DFT results

1. TiN(001)/WB(112) interface: r²SCAN+rVV10 ideal work of separation 2.08 J m-2, min(W_sep, 2γ_metal) 2.08 J m-2, contact angle θ 80 degrees, interlayer distance at the interface 2.14 Å
2. cubic TaN(100) on top of hexagonal Ti2InN(0001): r²SCAN+rVV10 ideal work of separation 4.17 J m-2, closest atomic contact across the interface 1.97 Å, contact potential difference Φ(TaN) − Φ(Ti2InN) -1.81 eV
3. bct In(101) on top of orthorhombic Cu2SnTe3(010): r²SCAN+rVV10 ideal work of separation 0.592 J m-2, closest atomic contact across the interface 2.66 Å, contact potential difference Φ(In) − Φ(Cu2SnTe3) -0.552 eV
4. cubic LiI(100) on top of tetragonal SrS2(001): r²SCAN+rVV10 ideal work of separation 0.371 J m-2, closest atomic contact across the interface 2.61 Å, interface dipole potential step ΔV 0.132 eV
5. CsCl-type YbPd(110) on top of cubic LaCd(110): r²SCAN+rVV10 ideal work of separation 1.81 J m-2, closest atomic contact across the interface 2.95 Å, contact potential difference Φ(YbPd) − Φ(LaCd) 0.00 eV
6. Fm-3m YH2(110) on I-42d AgInTe2(110): r²SCAN+rVV10 (remark: this method failed a lab check: work of separation) ideal work of separation 1.11 J m-2
7. tetragonal Nb5Te4(110) on top of fcc Cu(110): r²SCAN+rVV10 ideal work of separation 1.49 J m-2, closest atomic contact across the interface 2.40 Å, contact potential difference Φ(Nb5Te4) − Φ(Cu) -0.657 eV
8. Pm-3m ScPd3(100) on I-4 Cu2ZnSnSe4(100): r²SCAN+rVV10 (remark: this method failed a lab check: work of separation) ideal work of separation 2.07 J m-2
9. cubic CdTe(110) on top of tetragonal CdZnTe2(100) [zincblende (110)], coincidence cell 3: r²SCAN+rVV10 work of separation W_sep 0.18 J m-2, minimum atom–atom separation across the interface 2.85 Å, interfacial dipole shift -0.08 eV
10. cubic Rb2Te(110) on top of orthorhombic AgCuS(010): r²SCAN+rVV10 ideal work of separation 0.72 J m-2, closest atomic contact across the interface 2.52 Å, interface dipole potential step ΔV -2.26 eV
11. hexagonal Mg(0001) on top of hexagonal BeO(0001)A: r²SCAN+rVV10 (remark: this method failed a lab check: work of separation) ideal work of separation 1.12 J m-2
12. cubic Mo3Si(100) on top of hexagonal Hf(10-10): r²SCAN+rVV10 ideal work of separation 5.04 J m-2, closest atomic contact across the interface 2.53 Å, contact potential difference Φ(Mo3Si) − Φ(Hf) 0.19 eV
13. cubic NaCl(110) on top of cubic AlSb(110), coincidence cell 2: r²SCAN+rVV10 ideal work of separation 0.271 J m-2, closest atomic contact across the interface 2.33 Å, interface dipole potential step ΔV -1.67 eV
14. orthorhombic PdSi(111) on top of cubic ScN(100): r²SCAN+rVV10 (remark: this method failed a lab check: work of separation) ideal work of separation 1.60 J m-2
15. Cr(110)/B2O3(01−11) interface: r²SCAN+rVV10 (remark: this method failed a lab check: a work of adhesion's change between two substrates) ideal work of separation 0.770 J m-2, min(W_sep, 2γ_metal) 0.771 J m-2, contact angle θ 139 degrees
16. Pd(001) on ZrSiO4(100) (zircon structure): r²SCAN+rVV10 (remark: this method failed a lab check: a work of adhesion's change between two substrates) ideal work of separation 1.06 J m-2, min(W_sep, 2γ_metal) 1.06 J m-2, contact angle θ 120 degrees
17. ε-GaSe(0001) on top of rhombohedral MgAl2Se4(0001): r²SCAN+rVV10 ideal work of separation 0.241 J m-2, closest atomic contact across the interface 3.92 Å, interface dipole potential step ΔV 0.0351 eV
18. Fm-3m LiF(100) on Pm-3m BaZrO3(100): r²SCAN+rVV10 ideal work of separation 0.651 J m-2, closest atomic contact across the interface 2.14 Å, interface dipole potential step ΔV -0.507 eV
19. monoclinic BiVO4(110) on top of 2H delafossite AgAlO2(11-20): r²SCAN+rVV10 ideal work of separation 1.09 J m-2, closest atomic contact across the interface 1.83 Å, interface dipole potential step ΔV -0.191 eV
20. zinc-blende AgI(110) on top of zircon-type HfSiO4(100), coincidence cell 2: r²SCAN+rVV10 ideal work of separation 0.261 J m-2, closest atomic contact across the interface 2.27 Å, interface dipole potential step ΔV 0.253 eV
21. Cr(110) on Ti-ended Ti2AlN(0001) (211 MAX structure): r²SCAN+rVV10 ideal work of separation 4.69 J m-2, min(W_sep, 2γ_metal) 4.69 J m-2, contact angle θ 60.2 degrees, interlayer distance at the interface 2.37 Å
22. P-3m1 Sc2C(0001) on R-3m CdCN2(01-12): r²SCAN+rVV10 (remark: this method failed a lab check: work of separation) ideal work of separation 3.35 J m-2
23. orthorhombic SnWO4(010) on top of orthorhombic Tl2BeF4(100): r²SCAN+rVV10 ideal work of separation 0.541 J m-2, closest atomic contact across the interface 2.18 Å, interface dipole potential step ΔV -0.106 eV
24. P63/mmc Zr3Al3C5(0001) on Fm-3m TiN(100), fit 2: r²SCAN+rVV10 ideal work of separation 2.14 J m-2, closest atomic contact across the interface 2.07 Å, contact potential difference Φ(Zr3Al3C5) − Φ(TiN) 1.75 eV
25. Pd(111)/Al-terminated V2AlC(0001) interface: r²SCAN+rVV10 (remark: this method failed its lab check) ideal work of separation 4.96 J m-2, min(W_sep, 2γ_metal) 3.78 J m-2, contact angle θ 0 degrees
26. C2/c Nb2O5(001) on P-4m2 InGaP2(100) [zincblende (110)]: r²SCAN+rVV10 ideal work of separation 0.559 J m-2, closest atomic contact across the interface 1.62 Å, interface dipole potential step ΔV 0.118 eV
27. cubic ZrN(100) on top of rhombohedral Bi2Te3(0001): r²SCAN+rVV10 (remark: this method failed a lab check: work of separation) ideal work of separation 0.94 J m-2
28. rhombohedral MgCN2(01-12) on top of cubic NaF(100): r²SCAN+rVV10 ideal work of separation 0.539 J m-2, closest atomic contact across the interface 2.10 Å, interface dipole potential step ΔV 1.88 eV
29. cubic Ni3Ge(111) on top of face-centered cubic Pd(111): r²SCAN+rVV10 ideal work of separation 3.60 J m-2, closest atomic contact across the interface 2.37 Å, contact potential difference Φ(Ni3Ge) − Φ(Pd) -0.20 eV
30. rhombohedral RbLaSe2(11-20) on top of cubic SrO(100): r²SCAN+rVV10 ideal work of separation 0.60 J m-2, closest atomic contact across the interface 2.28 Å, interface dipole potential step ΔV 1.35 eV
31. rhombohedral PdCoO2(0001) on top of monoclinic ZrS3(001): r²SCAN+rVV10 (remark: this method failed a lab check: work of separation) ideal work of separation 2.49 J m-2
32. cubic LaTe(100) on top of tetragonal YSi2(001): r²SCAN+rVV10 ideal work of separation 1.31 J m-2, closest atomic contact across the interface 2.89 Å, contact potential difference Φ(LaTe) − Φ(YSi2) -1.38 eV